Formula & Space group & System & Method & Remark & Result \\
\hline
EuCaMgPAs & Cmc21 & - & MACE-MPA-0 (machine-learned potential) & - & VRH shear modulus G 28.46 GPa; E_Hill 70.99 GPa; highest zone-center phonon frequency of the computed cell 303.1 1/cm; ν (Hill average) 0.247; polycrystalline P-wave velocity 4.468 km s⁻¹; shear sound speed (polycrystalline) 2.589 km s⁻¹ \\
Mg₄CdS₅ & I4̄m2 & sulfur self-interstitial & r2SCAN with HSE06 band edges & - & E_ZPL (electron capture, initial charge +1) 3.02 eV; reorganisation energy λ for electron capture by a centre of charge +1 0.46 eV; mean energy of the phonons coupled to electron capture by a center of charge +1 39 meV; lower limit on the Huang–Rhys factor for electron capture by a center of charge +1 11.7; classical ΔEb for nonradiative electron capture at charge +1 3.57 eV; vertical emission energy for radiative electron capture by the +1 state 2.56 eV \\
TaAl & Cmmm & - & OFR2 & - & volume 16 A^3/atom \\
V2AsN & P63/mmc & - & DFT (r2SCAN) & - & largest magnetic moment from the spin density integrated over an atomic sphere 1.03 μ_B \\
Zr2O & P42/mnm & - & DFT (r2SCAN) & elastically unstable & stiffness coefficient c11 11.4 GPa; stiffness coefficient c12 386 GPa; stiffness coefficient c13 110 GPa; stiffness coefficient c33 302 GPa; stiffness coefficient c44 118 GPa; stiffness coefficient c66 89.4 GPa \\
CaNi6Sn6 & Immm & - & DFT (r2SCAN) & - & ΔHf -0.2 eV atom⁻¹ \\
K₃NaN₄Cl₂ & Cm & - & DFT (r2SCAN) & - & min. optical phonon freq. at Γ (imag. as negative) 70.39 1/cm \\
Mo₂CrGe & P4₂/mmc & - & DFT (r2SCAN) & - & lightness (L*) 81; CIELAB a* 0.00; CIE b* 5; chroma in the CIE L*a*b* colour space 5 \\